When BeO (P6_3/m) is calculated with DFT (PBEsol), the C33 is 361.3 GPa, the C44 is 99.88 GPa, the polycrystalline Poisson's ratio ν (Hill average) is 0.261, the longitudinal wave speed c_L in a polycrystal is 10.93 km/s, the S-wave velocity of the polycrystalline material is 6.214 km/s and the Debye temperature from elastic constants is 1022 K. In experiments on BeO (P63mc), the Poisson's ratio is 0.26 (ceramic, 99.5% BeO), the transverse speed of sound is 7.41 km/s (298 K) and the Debye temperature is 1173 K (approximate). In experiments on BeO (bromellite, P63mc), the longitudinal speed of sound is 12.05 km/s (polycrystal, 298 K, ultrasonic interferometry).

We ran DFT (PBEsol) on SrAuCuSi2 (I-4m2) and found that its C33 is 177.3 GPa, its C44 is 62.64 GPa, its isotropically averaged Drude plasma energy is 5.517 eV, its ħω_p,ab is 5.202 eV, its intraband plasma frequency ω_p (E ∥ c) is 6.098 eV and its orientation-averaged ρλ product is 13.50 10⁻¹⁶ Ω m².